Simulation summary

Within DFT-r2SCAN, Ti3NbMn [C2/m] is found to have a CIELAB lightness L* of 81, a redness (a*) of 0.00, a CIE b* of 0.00 and a CIE 1976 a,b chroma of 0.00.
Within DFT-r2SCAN, CaNi<sub>4</sub>Ga<sub>2</sub> [P4<sub>2</sub>/mnm, tetragonal] is found to have a CIELAB lightness L* of 82, a redness (a*) of 0.00, a CIE b* of 7 and a CIE 1976 a,b chroma of 7.
La<sub>3</sub>Ir<sub>4</sub>Sn<sub>4</sub> [I-43m, cubic] was studied in DFT-r2SCAN, where its CIELAB lightness L* equals 77, its redness (a*) equals 2, its CIE b* equals 2 and its CIE 1976 a,b chroma equals 3.
Within DFT-r2SCAN, Ru<sub>3</sub>Al<sub>2</sub>Sn [P4/mmm, tetragonal] is found to have a CIELAB lightness L* of 68, a redness (a*) of -4, a CIE b* of -9 and a CIE 1976 a,b chroma of 10.
SrPdAs<sub>2</sub> [Cmcm, orthorhombic] was studied in DFT-r2SCAN, where its CIELAB lightness L* equals 76, its redness (a*) equals 2, its CIE b* equals 17 and its CIE 1976 a,b chroma equals 17.
Within DFT-r2SCAN, Pd6CuGa5 [P2/m] is found to have a CIELAB lightness L* of 76, a redness (a*) of 7, a CIE b* of 16 and a CIE 1976 a,b chroma of 18.
Within DFT-r2SCAN, TaIrB [Pmma] is found to have a CIELAB lightness L* of 77, a redness (a*) of 1, a CIE b* of 2 and a CIE 1976 a,b chroma of 2.
Hf<sub>6</sub>RhSb<sub>2</sub> [P-62m, hexagonal] was studied in DFT-r2SCAN, where its CIELAB lightness L* equals 77, its redness (a*) equals 1, its CIE b* equals 2 and its CIE 1976 a,b chroma equals 3.